Formula	Symmetry	System	experimental value	Functional	Remark	Result
SnSO4	P-1, no. 2	(001) facet, top layer O, then Sn, from the bulk band edges	-	HSE	-	surface electron affinity 1.7 eV
Ta2NbSb	Ama2, no. 40	-	-	SevenNet-0 (machine-learned potential)	-	bulk modulus B0 204 GPa
Ba3MnPu2O9	P321	-	-	r2SCAN+U	-	Ba 5p orbital occupancy per atom 5.9; occupied Ba 5p band center relative to the valence band maximum -12.18 eV; Mn 3d orbital occupancy per atom 5.0; occupied Mn 3d band center relative to the valence band maximum -2.70 eV; Pu 6d orbital occupancy per atom 1.6; occupied Pu 6d band center relative to the valence band maximum -3.95 eV
Sc2ZnIn	P4/mmm, no. 123	-	-	r²SCAN	-	Sc 3d orbital occupancy per atom 2.0; occupied Sc 3d band center relative to the Fermi level -1.61 eV; Zn 3d orbital occupancy per atom 9.9; occupied Zn 3d band center relative to the Fermi level -7.35 eV; In 5s orbital occupancy per atom 1.2; occupied In 5s band center relative to the Fermi level -6.02 eV
bixbyite Y2O3	-	Si_{Y} defect	-	r²SCAN	-	metastable E(+/0) - E_VBM 4.15 eV; metastable E(0/−) - E_VBM 3.70 eV
In2Te5	I4/m, no. 87	temperature: 600 K	-	r2SCAN+rVV10	-	phonon thermal conductivity along the a axis 1.1 W/(m K); lattice contribution to the b-axis thermal conductivity 1.1 W/(m K); c-axis phonon thermal conductivity kph 1.4 W/(m K)
Cs3RhBr6	C2/m, no. 12	-	-	r2SCAN + SOC	-	VB spin splitting 0.00 meV; spin-splitting coefficient αVB 0.00 eV Å; spin-splitting energy ΔE (CB) 0.00 meV; coefficient α of the linear-in-k spin splitting in the conduction band 0.00 eV Å
Cs6CaGe8	Pa-3	-	-	r²SCAN	-	net magnetization 0.0 μB per atom
PS2	C2/m, no. 12	-	-	HSE06+D3(BJ)	-	computed energy band gap 1.4 eV
Pm-3m RuAl(100) on I-43m Ca4Al6O13(100)	-	-	-	r2SCAN+rVV10 with HSE06 band edges	this method failed a lab check: a barrier's change between two metals on one substrate	n-type Schottky barrier height 1.83 eV; p-type Schottky barrier height 3.77 eV
Cr2O3	R-3c, no. 167	-	bulk modulus = 238 GPa (eskolaite, isothermal)	revPBE+D3	-	bulk modulus B0 210 GPa
Ga4Al2O9	P-3c1, no. 165	-	-	DD-r2SCANH with spin-orbit coupling	-	difference between the lowest direct and fundamental band gaps (E_dir − Eg) in DD-r2SCANH 0.13 eV